Calculated properties

1. TiGeO4 (P-4m2): MS2 unit-cell volume (6 atoms) 58.70 Å³
2. CaCuVOF6 (Ima2): r²SCAN unit-cell volume (40 atoms) 570.8 Å³
3. Ag2 Pb1 Te4 Zn1 (I-42m): HSE unit-cell volume 530.6 Å³, number of formula units Z 2
4. Mg1 O6 Sn2 Zn1 (R3): rigid-ion Morse (force field) unit-cell volume (hexagonal axes) 340.1 Å³, number of formula units Z 3
5. Ge1 Ni1 U1 (Pnma): GGA-PBEsol unit-cell volume 189.8 Å³, number of formula units Z 4
6. MnP-type RhSb: r²SCAN+rVV10 unit-cell volume 147.2 Å³, number of formula units Z 4
7. Ba1 Ca1 Ni3 (P3m1): r²SCAN+rVV10 unit-cell volume (5 atoms) 122.4 Å³
8. S1 Se3 W2 (P3m1): PBE+D3(BJ) unit-cell volume (6 atoms) 117.1 Å³
9. Cd2 H2 Mg2 O5 (P-3m1): r²SCAN+rVV10 unit-cell volume 109.4 Å³, number of formula units Z 1
10. C1 N1 Ti2 (P4/mmm): GGA-PBE unit-cell volume 39.51 Å³, number of formula units Z 1
11. 1T-hafnium(IV) selenide (P-3m1): PET-MAD-S 1.6+D3(BJ) (machine-learned potential) unit-cell volume (3 atoms) 75.27 Å³
12. C2 Nb1 Ta1 (P-6m2): RPBE unit-cell volume 45.48 Å³, number of formula units Z 1, volume per atom 11.37 Å³